First-principles data

CuAl2Cr3Se8 (R3m)
functional: DFT (r2SCAN)
elastic constant (C11): 136 GPa
elastic constant (C12): 53.5 GPa
elastic constant (C13): 47.2 GPa
elastic constant (C33): 145 GPa
elastic constant (C44): 36.1 GPa
elastic constant (C14): 8.8 GPa

Mg3MoN4 (C2/m)
functional: DFT (r2SCAN)
elastic constant (C44): 46.9 GPa
elastic constant (C55): 97.5 GPa
elastic constant (C66): 106 GPa
elastic constant (C15): 26.1 GPa
elastic constant (C25): -1.6 GPa
elastic constant (C35): 5.4 GPa

Chevrel phase InMo$_{6}$S$_{8}$
functional: DFT (r2SCAN)
elastic constant (C11): 97.7 GPa
elastic constant (C12): 49.4 GPa
elastic constant (C13): 53.9 GPa
elastic constant (C33): 142 GPa
elastic constant (C44): 30.3 GPa
elastic constant (C14): 19.1 GPa

V$_{2}$CuAl (P2$_{1}$/m, No. 11)
functional: DFT (r2SCAN)
elastic constant (C11): 247 GPa
elastic constant (C12): 155 GPa
elastic constant (C13): 69.5 GPa
elastic constant (C22): 233 GPa
elastic constant (C23): 117 GPa
elastic constant (C33): 304 GPa

YMgPtAu (F$\bar{4}$3m, No. 216)
functional: DFT (r2SCAN)
elastic constant (C11): 138 GPa
elastic constant (C12): 86.9 GPa
elastic constant (C44): 11.8 GPa

HfPd7 (I4/mmm)
functional: DFT (r2SCAN)
elastic constant (C11): 241 GPa
elastic constant (C12): 155 GPa
elastic constant (C13): 156 GPa
elastic constant (C33): 245 GPa
elastic constant (C44): 94.9 GPa
elastic constant (C66): 98.6 GPa

Eu$_{2}$Mn$_{5}$Al$_{12}$ (R$\bar{3}$m, No. 166)
functional: DFT (r2SCAN)
elastic constant (C11): 159 GPa
elastic constant (C12): 46.8 GPa
elastic constant (C13): 36.9 GPa
elastic constant (C33): 171 GPa
elastic constant (C44): 63.6 GPa
elastic constant (C14): 0.5 GPa

HfTiCo2Ir2Zn2 (#115)
functional: DFT (r2SCAN)
elastic constant (C11): 306 GPa
elastic constant (C12): 92.9 GPa
elastic constant (C13): 150 GPa
elastic constant (C33): 268 GPa
elastic constant (C44): 106 GPa
elastic constant (C66): 25.9 GPa

CuZn2Ga8 (P4/mmm)
functional: DFT (r2SCAN)
remark: elastically unstable
elastic constant (C11): 84.3 GPa
elastic constant (C12): 66.1 GPa
elastic constant (C13): 58.4 GPa
elastic constant (C33): 96.0 GPa
elastic constant (C44): -6.6 GPa
elastic constant (C66): 11.7 GPa

SrNiC$_{2}$ (Amm2, No. 38)
functional: DFT (r2SCAN)
elastic constant (C44): 113 GPa
elastic constant (C55): 54.7 GPa
elastic constant (C66): 51.9 GPa

ScZrCo (Cm, No. 8)
functional: DFT (r2SCAN)
elastic constant (C11): 131 GPa
elastic constant (C12): 55.7 GPa
elastic constant (C13): 61.8 GPa
elastic constant (C22): 145 GPa
elastic constant (C23): 71.0 GPa
elastic constant (C33): 133 GPa

C12H12Ho2N2O16 (P-1)
functional: r2SCAN+rVV10
elastic constant (C45): -4.8 GPa
elastic constant (C46): -17.8 GPa
elastic constant (C56): -1.9 GPa

BiNiCrO$_{5}$ (P$\bar{1}$, No. 2)
functional: r2SCAN+U
elastic constant (C24): 6.3 GPa
elastic constant (C25): 1.7 GPa
elastic constant (C26): -4.0 GPa
elastic constant (C34): 3.0 GPa
elastic constant (C35): -17.2 GPa
elastic constant (C36): 13.7 GPa

Y$_{2}$ZrCu (P4/mmm, No. 123)
functional: DFT (r2SCAN)
elastic constant (C11): 119 GPa
elastic constant (C12): 26.7 GPa
elastic constant (C13): 50.3 GPa
elastic constant (C33): 92.8 GPa
elastic constant (C44): 44.9 GPa
elastic constant (C66): 20.7 GPa

RbSb (P21/c)
functional: r2SCAN+rVV10
elastic constant (C46): -1.3 GPa

beta-AuCd
functional: DFT (r2SCAN)
elastic constant (C11): 108 GPa
elastic constant (C12): 106 GPa
elastic constant (C44): 43.9 GPa
measured: C11 = 90.3 GPa (bcc, single crystal, ordered), C12 = 82.9 GPa (bcc, single crystal, ordered), C44 = 43.9 GPa (bcc, ordered, single crystal)

Y$_{2}$RuRhZn (Imm2, No. 44)
functional: DFT (r2SCAN)
elastic constant (C11): 147 GPa
elastic constant (C12): 73.4 GPa
elastic constant (C13): 113 GPa
elastic constant (C22): 175 GPa
elastic constant (C23): 63.7 GPa
elastic constant (C33): 186 GPa

Mg$_{4}$Sc$_{3}$S$_{8}$ (C2/m, No. 12)
functional: DFT (r2SCAN)
elastic constant (C11): 173 GPa
elastic constant (C12): 38.3 GPa
elastic constant (C13): 38.0 GPa
elastic constant (C22): 171 GPa
elastic constant (C23): 38.0 GPa
elastic constant (C33): 162 GPa

Ni$_{2}$RuZnN (P4/mmm, No. 123)
functional: DFT (r2SCAN)
elastic constant (C11): 350 GPa
elastic constant (C12): 160 GPa
elastic constant (C13): 148 GPa
elastic constant (C33): 493 GPa
elastic constant (C44): 82.5 GPa
elastic constant (C66): 81.9 GPa

YbMn$_{2}$Ge$_{2}$ (I4/mmm, No. 139)
functional: DFT (r2SCAN)
elastic constant (C11): 139 GPa
elastic constant (C12): 18.3 GPa
elastic constant (C13): 44.2 GPa
elastic constant (C33): 155 GPa
elastic constant (C44): 47.7 GPa
elastic constant (C66): 41.3 GPa

La$_{3}$MgZn$_{8}$ (R3m, No. 160)
functional: DFT (r2SCAN)
elastic constant (C11): 88.5 GPa
elastic constant (C12): 49.4 GPa
elastic constant (C13): 44.7 GPa
elastic constant (C33): 93.6 GPa
elastic constant (C44): 23.5 GPa
elastic constant (C14): -6.5 GPa

silver tellurate (Pbam, No. 55)
functional: DFT (r2SCAN)
elastic constant (C11): 107 GPa
elastic constant (C12): 99.6 GPa
elastic constant (C13): 62.0 GPa
elastic constant (C22): 122 GPa
elastic constant (C23): 69.9 GPa
elastic constant (C33): 245 GPa

AuF (P21/m)
functional: r2SCAN+rVV10
elastic constant (C46): -24.8 GPa

Fe$_{4}$B$_{3}$ (C2/c, No. 15)
functional: DFT (r2SCAN)
elastic constant (C11): 443 GPa
elastic constant (C12): 90.2 GPa
elastic constant (C13): 96.5 GPa
elastic constant (C22): 392 GPa
elastic constant (C23): 137 GPa
elastic constant (C33): 417 GPa